Calculated properties

Q: What does DD-RSH-CAM give for the H interstitial (H_i) in Mg3Si6P8 (P4332, cubic)?
A: The trap level Et − Ev (+1/−1) is 1.96 eV and the trap depth Ec − Et (+1/−1) is 0.88 eV.